## 1T-palladium disulfide
r2SCAN+rVV10 results
unit cell volume: 52.63 Å³
number of formula units Z: 1

## CdAl4Sb4Se (R3m)
DFT (r2SCAN) results
volume of the unit cell (hexagonal axes, Z = 3): 881.6 Å³

## K₂LiInAs₂ (Cmce)
r2SCAN+rVV10 results
cell volume V (48 atoms): 1262 Å³

## Cs₂BaTiSe₅ (P2₁)
rev-vdW-DF2 results
volume of the conventional unit cell: 567.9 Å³
number of formula units Z: 2
volume per atom: 31.55 Å³

## Mg₂HgIn₂ (I4/mmm)
r2SCAN+rVV10 results
cell volume (Z = 2): 222.8 Å³
volume per atom: 22.28 Å³

## CrSn₂ (Fddd)
DFT (r2SCAN) results
volume of the unit cell: 1034 Å³
number of atoms in the cell: 48

## Co2IrNiAs2 (P-62m)
MACE-MPA-0 (machine-learned potential) results
conventional cell volume: 239.3 Å³
number of formula units Z: 3

## TaMoRu₂Ni₂Si₆ (Cm)
DFT-PBEsol results
cell volume V: 353.6 Å³
number of atoms in the cell: 24

## AcRhTcO₆ (P312)
DFT (r2SCAN) results
cell volume V (Z = 1): 125.5 Å³
volume per atom: 13.95 Å³

## TiNiGe₂ (P4/nmm)
PET-OMat-S (machine-learned potential) results
volume of the conventional unit cell: 117.7 Å³
number of atoms in the cell: 8

## Ti₃Nb₂AlRu₆ (C2/m)
DFT-PBEsol results
unit cell volume (24 atoms): 346.5 Å³
volume per atom: 14.44 Å³

## orthorhombic diantimony trisulfide
DFT (r2SCAN) results
cell volume: 520.0 Å³
number of formula units Z: 4
volume per atom: 26.00 Å³

## ordered Mg₀.₂₅Zn₀.₇₅O (Cm)
rigid-ion Morse (force field) results
unit cell volume: 187.8 Å³
number of atoms in the cell: 16
volume per atom: 11.73 Å³

## HfTa₂C₃ (P-3m1)
DFT (LDA) results
unit-cell volume (12 atoms): 156.0 Å³

## Be₃H₄ClF (P1)
hybrid DFT (HSE06) results
conventional cell volume: 99.18 Å³
number of atoms in the cell: 9
volume per atom: 11.02 Å³

## fluorite-type plumbic oxide
vdW-DF2 results
volume of the conventional unit cell (12 atoms): 170.9 Å³